Computed values

crystal & symmetry & case & functional & remark & result \\
\hline
orthorhombic Cu1 Ni2 Pt2 & Immm & - & r2SCAN & - & average interband ε₂ between 800 and 2500 nm 66 \\
P4/nmm ZrS(001) on P21/m V2O5(001) & - & - & r²SCAN+rVV10 & - & shortest interfacial contact distance 2.02 angstrom; interface dipole -3.91 eV \\
monoclinic Ir1 Ni4 Ti1 & C2/m & - & r2SCAN & - & elastic constant C$_{11}$ 377 GPa; elastic constant C$_{12}$ 181 GPa; elastic constant C$_{13}$ 138 GPa; elastic constant C$_{22}$ 376 GPa; elastic constant C$_{23}$ 143 GPa; elastic constant C$_{33}$ 426 GPa \\
monoclinic Pd3 Si2 Y2 & C2/m & - & r2SCAN & - & avg. Bader vol. (Y) 15.3 Å^3; avg. Bader vol. (Pd) 20.4 Å^3; avg. Bader vol. (Si) 17.5 Å^3 \\
orthorhombic O5 V2(001) surface & Pnma & V termination above 2 O (out of VO$_{2}$), O, V (out of VO$_{2}$) and 2 O, from the bulk band edges & r²SCAN+rVV10 & - & surface ionization potential (IP) 8.40 eV \\
orthorhombic In1 Nb3 & Cmcm & - & r2SCAN & - & wavelength of the reflectance dip 490 nm; dip reflectance 51 % \\
tetragonal Cr1 Ni9 Si2 & P4/mmm & - & r²SCAN + SOC & - & spin part of the magnetisation 0.17 T \\
tetragonal Ni3 W1 & I4/mmm & - & r2SCAN & - & net magnetization 0.00 μB/atom \\
tetragonal Au1 In3 Zr12 & P4/mmm & - & r2SCAN & - & n(In 5p) per atom summed over filled states 2.5; E$_{F}$-referenced center of mass of the occupied In 5p partial DOS -2.28 eV \\
cubic Ni4 Pd1 W1 & F$\bar{4}$3m & - & r2SCAN & - & wavelength of the reflectance dip 660 nm; dip reflectance 62 % \\
hexagonal H3 N1 Na1 O3 P1 & P6$_{3}$ & valence-band holes & HSE06 + SOC & The holes are so heavy that they may hop rather than move in bands, which the calculation assumes & thermoelectric power at 300 K and a carrier density of 1e+18 cm⁻³ 786 μV/K; thermoelectric power at 300 K and a carrier density of 1e+19 cm⁻³ 588 μV/K; thermoelectric power at 300 K and a carrier density of 1e+20 cm⁻³ 390 μV/K; thermoelectric power at 300 K and a carrier density of 1e+21 cm⁻³ 193 μV/K \\
cubic Ca1 H4 Mg1 Ni1 & P2$_{1}$3 & valence-band holes & HSE06 + SOC & - & (S²σ/τ)_max at T = 300 K 37 ×10¹⁰ W/(m K² s); (S²σ/τ)_max at T = 600 K 48 ×10¹⁰ W/(m K² s); (S²σ/τ)_max at T = 900 K 51 ×10¹⁰ W/(m K² s) \\
Cu2InAlSe4 & I-42m & In vacancy & r²SCAN with HSE06 band edges & further charges may be stable & number of unpaired electrons (q = +1) 0.00; number of unpaired electrons (q = -2) 1; number of unpaired electrons (q = -3) 0.00 \\
single-layer GaS in contact with W(100) & - & - & r²SCAN+rVV10 with HSE06 band edges & the sheet didn't stay whole; this method failed a lab check: a barrier's change between two contacts, against spectra & Schottky barrier Φ$_{n}$ 1.659 eV; Schottky barrier Φ$_{p}$ 1.616 eV \\
Ag4AsSe4Cl & I-4 & - & r2SCAN & - & mass per unit volume 5.81 g cm⁻³; decomposition energy (negative if stable) 5 meV per atom; cohesion energy 2.80 eV per atom \\
NaSr2IO6 & P21/c & - & r2SCAN & - & mean Na on-site force constant 82 N/m; mean Sr on-site force constant 105 N/m; mean I on-site force constant 928 N/m; mean O on-site force constant 212 N/m \\